With r2SCAN+rVV10, we obtain for the (103) surface of MgBeSn2P4 (I-4, no. 82) (remark: may be polar) a γ_surf of 1.04 J/m2.
Calculations on the (110) surface of CsUAuSe3 (Cmcm, no. 63) (8.0 Å thick film) with MACE-MPA-0 (machine-learned potential) yield a γ_surf of 0.35 J/m2.
With LDA, we obtain for the (101) surface of Ti3GaC (P4/mbm, no. 127) (11.8 Å thick film) (remark: doubtful: it includes the strain energy of another functional's geometry) a γ_surf of 2.90 J/m2.
With r2SCAN, we obtain for the (211) surface of SrNiO3 (Pm-3m, no. 221) a γ_surf of 0.90 J/m2.